Computed values

When monoclinic cadmium(II) hydroxide is calculated with r2SCAN meta-GGA, the E above hull is 0.0 meV/atom, the cohesion energy is 3.44 eV/atom and the density is 4.87 g/cm^3. In experiments on it, the density is 4.908 g/cm³ (γ, monoclinic Im, powder, X-ray density).
When calcium manganese pyrophosphate (P-1, #2) is calculated with r2SCAN+U, the E above hull is 0.0 meV/atom and the density is 3.43 g/cm^3.